strontium scandium indium oxide SrScIn4O8 (#160) by r2SCAN → interband part of Im ε(ω) at a photon energy of 0.5 eV 0.00, interband part of Im ε(ω) at a photon energy of 0.75 eV 0.00, interband part of Im ε(ω) at a photon energy of 1 eV 0.00, interband part of Im ε(ω) at a photon energy of 1.25 eV 3.0, interband part of Im ε(ω) at a photon energy of 1.5 eV 3.4, interband part of Im ε(ω) at a photon energy of 2 eV 0.53
PrRe4Si2 (Cmmm), (001) surface, ending in half a plane of PrRe2 over Re2Si2 by r2SCAN → specific surface energy 2.80 J m⁻²
rubidium sodium iodide Rb3Na2I5 (#71) by HISS → average electron effective mass 0.31 m₀
Sr2NiO2Cl2 (I4/mmm), spins ferromagnetic by LDA → electronic density of states near the Fermi level (within about 0.4 eV) 0.486 states/eV per atom, spin polarization around the Fermi energy -46.52 %, maximum spin magnetic moment on a single atom 0.507 μB
monoclinic Ag3VO4 (3 1 -2) surface, O-terminated, with 2 O beneath by r2SCAN → shift of the outer O atoms toward the vacuum, relative to the slab midplane -0.83 angstrom
Nb-V-Al compound NbVAl2 (#123) by r2SCAN → interband part of Im ε(ω) at a photon energy of 3 eV 14, interband part of Im ε(ω) at a photon energy of 5 eV 8.2
sodium zinc arsenide NaZn4As3 (#166) by HSE06 + spin-orbit coupling → thermopower S (undoped, T = 600 K) -279 μV K⁻¹, thermopower S (undoped, T = 900 K) -244 μV K⁻¹
potassium nickel scandium fluoride KNiScF6 (#74) by r2SCAN+U → average electron effective mass 3.70 m₀
Ti-Rh-Pd compound TiRh2Pd (#123) by r2SCAN → reflectance trough wavelength 430 nm, reflectance at the dip 67 %
potassium vanadium chloride KVCl6 (#216), under uniaxial strain of -1% in the [111] direction by r2SCAN → average volume per atom 28.1 A^3/atom
MgB3C2N (#15) by r2SCAN → modulus of rigidity (G) 101 GPa, elastic modulus 248 GPa
Al-Ta-Si-Sc-O glass (cation ratio Al:Ta:Si:Sc = 66:14:13:7) by HSE06 (remark: a learned potential made the glass) → theoretical band gap (tail states included) 5.234 eV